DFT results

NiCaSr2Ba (No. 123) was studied in r2SCAN meta-GGA, where its energy above the hull (EAH) equals 109 meV per atom, its atomization energy per atom equals 2.42 eV atom⁻¹, its DOS at the Fermi level equals 0.70 per eV per atom, its bare Sommerfeld coefficient equals 8.30 mJ/(mol K²) and its D_calc equals 3.12 g/cm3. Within r2SCAN meta-GGA, Rh2Ni2Y3Si4 (No. 71) is found to have an energy above the hull (EAH) of 0.0 meV per atom, an atomization energy per atom of 5.68 eV atom⁻¹, a DOS at the Fermi level of 0.42 per eV per atom, a bare Sommerfeld coefficient of 11.0 mJ/(mol K²) and a D_calc of 6.16 g/cm3. Within PBEsol+DMFT, Au2RuZr (No. 123) is found to have a Sommerfeld coefficient of 1.472 mJ/(mol K²). Ga4Pd4Mg3 (No. 71) was studied in r2SCAN meta-GGA, where its energy above the hull (EAH) equals 78 meV per atom, its atomization energy per atom equals 3.52 eV atom⁻¹, its DOS at the Fermi level equals 0.31 per eV per atom, its bare Sommerfeld coefficient equals 8.0 mJ/(mol K²) and its D_calc equals 7.02 g/cm3. 1T-MoTe2 (same cell size and shape as VTe2) was studied in PBEsol+DMFT, where its Sommerfeld coefficient equals 4.815 mJ/(mol K²). Within PBEsol+DMFT, BaMnCoP2 (I-4m2) is found to have a Sommerfeld coefficient of 9.435 mJ/(mol K²). Within PBEsol+DMFT, GaMnSi (No. 139) (biaxially strained by +2% in the (001) plane) is found to have a Sommerfeld coefficient of 5.106 mJ/(mol K²). Tc2FeKO8 (No. 12) was studied in r2SCAN+U, where its energy above the hull (EAH) equals 100 meV per atom, its DOS at the Fermi level equals 0.29 per eV per atom, its bare Sommerfeld coefficient equals 8.3 mJ/(mol K²) and its D_calc equals 3.49 g/cm3. Within r2SCAN meta-GGA, Cr3MnNa4Se8 (No. 166) is found to have an energy above the hull (EAH) of 1 meV per atom, an atomization energy per atom of 3.47 eV atom⁻¹, a DOS at the Fermi level of 0.14 per eV per atom, a bare Sommerfeld coefficient of 5.3 mJ/(mol K²) and a D_calc of 4.64 g/cm3. Within r2SCAN+rVV10, BN (No. 187) is found to have a vibrational entropy S_vib at T = 50 K of 0.6 J/(mol K), a vibrational entropy S_vib at T = 100 K of 2.6 J/(mol K), a vibrational entropy S_vib at T = 200 K of 8.0 J/(mol K), a vibrational entropy S_vib at T = 298 K of 14.4 J/(mol K), a vibrational entropy S_vib at T = 600 K of 33.4 J/(mol K) and a vibrational entropy S_vib at T = 1000 K of 53.6 J/(mol K). In the lab, BN (phase not stated) shows a standard entropy of 3.54 cal/(mol K) (298 K). CoAg3Al3 (R3m) was studied in PBEsol+DMFT, where its Sommerfeld coefficient equals 20.342 mJ/(mol K²). Hf4RhGa3 (Pmm2) was studied in r2SCAN meta-GGA, where its energy above the hull (EAH) equals 51 meV per atom, its atomization energy per atom equals 5.56 eV atom⁻¹, its DOS at the Fermi level equals 0.52 per eV per atom, its bare Sommerfeld coefficient equals 9.76 mJ/(mol K²), its D_calc equals 11.57 g/cm3 and its SOC-corrected formation energy equals -0.641 eV atom⁻¹. Within r2SCAN meta-GGA, Hf6FeZn5 (Immm) is found to have an energy above the hull (EAH) of 31 meV per atom, an atomization energy per atom of 4.39 eV atom⁻¹, a DOS at the Fermi level of 0.51 per eV per atom, a bare Sommerfeld coefficient of 14.3 mJ/(mol K²), a D_calc of 11.55 g/cm3 and a SOC-corrected formation energy of -0.213 eV atom⁻¹. Within r2SCAN+rVV10, CaSr2Te3 (No. 164) is found to have a vibrational entropy S_vib at T = 50 K of 41.4 J/(mol K), a vibrational entropy S_vib at T = 100 K of 111.0 J/(mol K), a vibrational entropy S_vib at T = 200 K of 203.4 J/(mol K), a vibrational entropy S_vib at T = 298 K of 261.0 J/(mol K), a vibrational entropy S_vib at T = 600 K of 364.2 J/(mol K) and a vibrational entropy S_vib at T = 1000 K of 440.4 J/(mol K). Within r2SCAN meta-GGA, SnRh3B (No. 140) is found to have an energy above the hull (EAH) of 0.0 meV per atom, an atomization energy per atom of 5.60 eV atom⁻¹, a DOS at the Fermi level of 0.27 per eV per atom, a bare Sommerfeld coefficient of 3.20 mJ/(mol K²), a D_calc of 10.45 g/cm3 and a SOC-corrected formation energy of -0.444 eV atom⁻¹. thortveitite-type In2Si2O7 was studied in r2SCAN meta-GGA, where its linear CTE α_avg (300 K) equals 2.263 10⁻⁶/K, its Grüneisen constant γ at room temperature equals 0.490, its constant-pressure heat capacity at room temperature equals 186.0 J/(mol K) and its S_298.15 equals 181.8 J/(mol K). Within r2SCAN meta-GGA, Pd2Sc3Y4 (No. 12) is found to have an energy above the hull (EAH) of 80 meV per atom, an atomization energy per atom of 4.44 eV atom⁻¹, a DOS at the Fermi level of 1.13 per eV per atom, a bare Sommerfeld coefficient of 23.94 mJ/(mol K²) and a D_calc of 4.92 g/cm3. O-form P2O5 was studied in r2SCAN meta-GGA, where its constant-volume heat capacity (Cv, 50 K) equals 16.8 J/(mol K), its constant-volume heat capacity (Cv, 100 K) equals 42.0 J/(mol K), its constant-volume heat capacity (Cv, 200 K) equals 78.4 J/(mol K), its constant-volume heat capacity (Cv, 298 K) equals 103.6 J/(mol K), its constant-volume heat capacity (Cv, 600 K) equals 144.2 J/(mol K) and its constant-volume heat capacity (Cv, 1000 K) equals 161.7 J/(mol K). When it is measured, the heat capacity is 204.8 J/(mol K) for P4O10 (orthorhombic, 298 K). Bi3In5S12 (C2/m) was studied in r2SCAN meta-GGA, where its constant-volume heat capacity (Cv, 50 K) equals 156 J/(mol K), its constant-volume heat capacity (Cv, 100 K) equals 304 J/(mol K), its constant-volume heat capacity (Cv, 200 K) equals 428 J/(mol K), its constant-volume heat capacity (Cv, 298 K) equals 464 J/(mol K), its constant-volume heat capacity (Cv, 600 K) equals 490 J/(mol K) and its constant-volume heat capacity (Cv, 1000 K) equals 496 J/(mol K). In2Al2Cu2Fe (No. 22) was studied in PBEsol+DMFT, where its Sommerfeld coefficient equals 31.101 mJ/(mol K²). a-La0.56Al0.33Zr0.11O1.555 was studied in r2SCAN+rVV10 (remark: a learned potential made the glass), where its phonon entropy at room temperature equals 2.63 k_B per atom and its ZPE equals 64.6 meV per atom. stillwellite-type LaGeBO5 (No. 144) was studied in r2SCAN meta-GGA, where its vibrational entropy S_vib at T = 50 K equals 9.6 J/(mol K), its vibrational entropy S_vib at T = 100 K equals 36.0 J/(mol K), its vibrational entropy S_vib at T = 200 K equals 90.4 J/(mol K), its vibrational entropy S_vib at T = 298 K equals 137.6 J/(mol K), its vibrational entropy S_vib at T = 600 K equals 246.4 J/(mol K) and its vibrational entropy S_vib at T = 1000 K equals 340.0 J/(mol K). Within r2SCAN meta-GGA, ZnPtPd2Sc4 (No. 166) is found to have an energy above the hull (EAH) of 6 meV per atom, an atomization energy per atom of 4.83 eV atom⁻¹, a DOS at the Fermi level of 0.69 per eV per atom, a bare Sommerfeld coefficient of 12.96 mJ/(mol K²), a D_calc of 7.54 g/cm3 and a SOC-corrected formation energy of -0.891 eV atom⁻¹. Co3Fe (No. 123) was studied in r2SCAN meta-GGA, where its constant-volume heat capacity (Cv, 50 K) equals 11.6 J/(mol K), its constant-volume heat capacity (Cv, 100 K) equals 47.6 J/(mol K), its constant-volume heat capacity (Cv, 200 K) equals 80.8 J/(mol K), its constant-volume heat capacity (Cv, 298 K) equals 90.4 J/(mol K), its constant-volume heat capacity (Cv, 600 K) equals 97.2 J/(mol K) and its constant-volume heat capacity (Cv, 1000 K) equals 98.8 J/(mol K).